[DFT-HSE06] Hg(PF6)I (P1): calculated E_gap = 2.82 eV
[HSE06 + SOC] Na3B3O4(OH)4 (Cc), hole transport (remark: The holes are so heavy that they may hop rather than move in bands, which the calculation assumes): peak relaxation-time-normalized power factor at 300 K = 6.5 ×10¹⁰ W/(m K² s), peak relaxation-time-normalized power factor at 600 K = 5.3 ×10¹⁰ W/(m K² s), peak relaxation-time-normalized power factor at 900 K = 4.3 ×10¹⁰ W/(m K² s)
[HISS] Au4Ag3 (I4/mmm): calculated E_gap = 0.00 eV
[r2SCAN+U] K3Co2F7 (C2): avg. Bader charge (K) = 0.89 e, avg. Bader charge (Co) = 1.53 e, avg. Bader charge (F) = -0.82 e
[DFT-r2SCAN] KSr3BiO6 (R-3c): m*_DOS (electrons) = 0.48 m₀, N_C (300 K) = 8.3e+18 per cm³, energy separation between the two lowest conduction bands = 0.84 eV, hole eff. mass = 4.4 m₀, hole density-of-states effective mass = 7.5 m₀, valence-band effective DOS at 300 K = 5.2e+20 per cm³
[r2SCAN+rVV10] K4HgSb2 (R-3m): volume = 43.4 Å3/atom
[DFT-r2SCAN] NiIrO4 (I41md): minimum nickel–oxygen bond distance d_min = 1.88 Å, minimum iridium–oxygen bond distance d_min = 1.90 Å
[DFT-r2SCAN] Cu3AgIn (C2/m): reflectance at 450 nm = 61 %, reflectance at 550 nm = 70 %, reflectance at 633 nm = 79 %, reflectance at 650 nm = 79 %
[DFT-r2SCAN] Fe2Ni (Cmcm): single-axis rms displacement u_rms (Fe, 0 K) = 0.040 Å, single-axis rms displacement u_rms (Ni, 0 K) = 0.041 Å
[r2SCAN + SOC] FeZrTe (F-43m) (remark: The undoped crystal's own electrons and holes change the coefficient by 10 μV/K or more up to 10¹⁸ per cm³ at 900 K, and the second set's often at heavier doping and lower temperature too. Those values hang on the gap, and on giving electrons and holes the same relaxation time. r2SCAN usually makes a gap too narrow. HSE06 gives these bands a gap of 1.77 eV): thermoelectric power of the undoped crystal at 900 K with density-of-states scattering = 396 μV K⁻¹
[r2SCAN shifted to the HSE06 gap] K2NaTcO4 (I-4): calculated E_onset − E_g = 0.27 eV, direct absorption edge (α = 10 μm⁻¹) = 2.42 eV, absorption coefficient at 589 nm from direct transitions = 0.00 per μm, ideal solar conversion efficiency of a 0.5 micron thick PV cell without phonon-assisted absorption = 11.5 %
[the study of doping limits (r2SCAN+rVV10, against HSE06's band edges)] ZnHfN2 (Pna21): lowest Fermi level attainable by p-type doping, referenced to the VBM = 1.40 eV, n-type doping limit (E_CBM − E_F) = 1.09 eV
[DFT-r2SCAN] Th2OsZn (P21/m): real part of the dielectric constant at a wavelength of 633 nm = -3.6, imaginary permittivity ε″ at 633 nm = 21
[Meep, on r2SCAN with the gap of HSE06] LaGd4Y3O8Te2F4 (P4mm), gap: HSE06, wavelength: 193, period: 100, width: 30, height: 150: polarization extinction ratio (PER) of the wire grid at 193 nm = 53.5 dB
[r2SCAN with HSE06 band edges] Zn3InGaO6 (R3m), Li_{Zn} center, at (0, 0, 0.12), Wyckoff 3a: PL FWHM (300 K, electron capture, initial charge 0) = 0.54 eV
[r2SCAN+rVV10] amorphous SiBaAlBOxNy (Si:Ba:Al:B = 84:6:5:5, O:N = 20:80) (remark: a learned potential made the glass): compressional wave velocity = 8.48 km/s, transverse sound velocity = 4.86 km/s
[PBEsol+SOC] HfPo (P63/mmc): formation enthalpy = -0.08 eV per atom
[r2SCAN+rVV10 with HSE06 band edges] CuAl(11-2)/LaAsTe(101) stack (remark: this method failed a lab check: a barrier's change between two metals on one substrate): Schottky barrier to the conduction band = 0.09 eV
[DFT-r2SCAN] MnPt6Al (P4/mmm): unscreened free-carrier plasma energy ħω_p = 5.51 eV, minimum principal-axis bare plasma energy ħω_p,min = 5.34 eV, ħω of the lowest plasmon = 21.74 eV, −ε_1/ε_2 at 633 nm = 0.01, fraction of incident sunlight absorbed by an opaque specimen = 37 %, T_lum (film thickness 10 nm) = 17 %
[r2SCAN+rVV10] TlSe2F9 (P-1): electric field gradient (EFG) V_zz at thallium nuclei = 4.21 ×10²¹ V/m², EFG asymmetry parameter η at the Tl site = 0.91
[G0W0@HSE06] tetragonal scheelite bismuth orthovanadate: lowest direct QP gap from one-shot GW starting from HSE06 = 3.73 eV, E_g^dir − E_g (HSE06+G0W0) = 0.08 eV
[r2SCAN+rVV10] amorphous Sn58Al23In19 oxide (remark: a learned potential made the glass): mass density = 6.09 g/cm3
[r2SCAN+rVV10] Tl3LaPu2S6 (C2/m): electron effective mass m* = 29.00 m₀
[r2SCAN+rVV10] Bi2GeTe4 (R-3m): phonon free energy at 50 K = 14 meV atom⁻¹, phonon free energy at 100 K = 5 meV atom⁻¹, phonon free energy at 200 K = -29 meV atom⁻¹, phonon free energy at 298 K = -75 meV atom⁻¹, phonon free energy at 600 K = -260 meV atom⁻¹, phonon free energy at 1000 K = -566 meV atom⁻¹
[r2SCAN+rVV10] amorphous Hf0.67Si0.27Al0.06O1.97 (remark: a learned potential made the glass; this method failed its lab check; its conductivities tend to be low): harmonic (Allen-Feldman) thermal conductivity at 100 K = 0.351 W/(m·K), harmonic (Allen-Feldman) thermal conductivity at 150 K = 0.482 W/(m·K), harmonic (Allen-Feldman) thermal conductivity at 200 K = 0.582 W/(m·K), harmonic (Allen-Feldman) thermal conductivity at 250 K = 0.656 W/(m·K), harmonic (Allen-Feldman) thermal conductivity at 400 K = 0.783 W/(m·K), harmonic (Allen-Feldman) thermal conductivity at 500 K = 0.824 W/(m·K)
[r2SCAN+U] dimanganese trioxide (Pbcn): rigidity modulus = 85 GPa, modulus of elasticity = 217 GPa
[PBEsol+DMFT at 600 K, paramagnetic] ScTi3N4 (R-3m), double counting: following, bands: pbesol, kelvin: 600: E_g (DMFT, paramagnetic) = 0.0 eV, DMFT mass enhancement = 1.18, Sommerfeld coefficient γ per formula unit from DMFT = 8.9 mJ/(mol K²), local magnetic moment at long times in dynamical mean-field theory = 0.11 μB, instantaneous local moment (DFT+DMFT) = 1.425 μB
[DFT-PBEsol] Ba2SrAl2As4 (C2/m), (010) surface, 8.3 Å film: surface ionisation energy = 3.34 eV
[r2SCAN+rVV10] C8H5LiO4 (P21/c): incompressibility = 24 GPa
[r2SCAN+rVV10] RbNbBr3Cl3 (R3m): calculated E_gap = 1.72 eV
[r2SCAN+U] FeScIn2O6 (R3), at a temperature of 300 K: cubic anharmonic force as a percentage of the harmonic force at classical thermal displacements = 16, Γ_4ph as a percentage of Γ_total for heat-carrying phonons = 4, off-diagonal contribution to lattice thermal conductivity in percent = 3
[r2SCAN+rVV10] K2LiEuCl6 (Fm-3m): calculated E_gap = 0.36 eV